Computed values

r2SCAN predicts that AgAu4Ga2 (C2/m) has a formation energy of -0.1 eV per atom.
SevenNet-l3i5 (machine-learned potential) gives KRuO3 (R-3) a formation energy of -1.2 eV per atom.
WC predicts that TaGaF6 (Fm-3m) has a formation energy of -2.8 eV per atom.
r2SCAN predicts that BaCa3Ir (Pm-3m) has a formation energy of -0.2 eV per atom.
r2SCAN+rVV10 predicts that AgAu2F12 (P-1) has a formation energy of -1.1 eV per atom.
r2SCAN+rVV10 gives SrSbAs (Cmm2) a formation energy of -0.9 eV per atom.
r2SCAN+D4 gives Ba2YbTaO6 (Fm-3m) a formation energy of -3.4 eV per atom.
r2SCAN gives ThCuSnH (P-3m1) a formation energy of -0.5 eV per atom.
MACE-MPA-0 (machine-learned potential) predicts that KGaH (R-3m) has a formation energy of -0.2 eV per atom.
r2SCAN predicts that CoIr (C2/m) has a formation energy of 0.0 eV per atom.
r2SCAN gives Eu2Au3In4 (P-62m) a formation energy of -0.7 eV per atom.
r2SCAN predicts that Sr2HoIrO6 (C2/m) has a formation energy of -2.6 eV per atom.
PBEsol predicts that CdSnO3 (R-3c) has a formation energy of -1.5 eV per atom.
r2SCAN predicts that LuPaO4 (R-3m) has a formation energy of -4.0 eV per atom.
r2SCAN gives Ta4NbRu3 (P4/mmm) a formation energy of -0.4 eV per atom.
MACE-MPA-0 (machine-learned potential) predicts that NiCu3Al4 (P4/mmm) (remark: doubtful: it relaxed to a cell whose proportions differ from the given one's by over 8%) has a formation energy of -0.3 eV per atom.
LDA gives TaTiWMo (F-43m) a formation energy of -0.1 eV per atom.
r2SCAN gives Na7Ta(SO4)6 (R-3) a formation energy of -1.9 eV per atom.
r2SCAN predicts that CsRb(NO3)2 (C2/c) has a formation energy of -1.1 eV per atom.
r2SCAN gives UO2 (Fm-3m) a formation energy of -3.7 eV per atom. Experimentally, it has a formation enthalpy of -1085 kJ/mol, or -3.7484 eV/atom (uraninite, 298.15 K, combustion calorimetry).
SOGGA gives BSeF (P3m1) (remark: doubtful: it includes the strain energy of another functional's geometry) a formation energy of -1.3 eV per atom.
rev-vdW-DF2 predicts that ScHfZnIn (P4mm) has a formation energy of -0.3 eV per atom.
PBEsol gives MgHg4Zn2S7 (Imm2) a formation energy of -0.5 eV per atom.
MACE-MPA-0 (machine-learned potential) gives Sr2MgHg3 (Cm) a formation energy of -0.4 eV per atom.
PBEsol predicts that MgTlO6Cl (P312) (remark: doubtful: two programs disagree under PBEsol) has a formation energy of -0.5 eV per atom.
optPBE-vdW predicts that Sr4TeSe3 (R-3m) has a formation energy of -2.1 eV per atom.
r2SCAN predicts that AgCuZn2Au2Si2Te8 (P-4) has a formation energy of -0.2 eV per atom.
r2SCAN+rVV10 predicts that PaBrCl3 (C2/m) has a formation energy of -2.1 eV per atom.
r2SCAN gives CoIrIn6 (Cmmm) a formation energy of -0.1 eV per atom.
LDA gives Rb2KPdCl4F2 (C2/m) (remark: doubtful: it includes the strain energy of another functional's geometry) a formation energy of -1.8 eV per atom.
PBEsol gives AuIn3As2S2 (P-4m2) a formation energy of -0.2 eV per atom.
r2SCAN gives Ca9B6N11 (P4mm) (NM calculation) a formation energy of -1.2 eV per atom.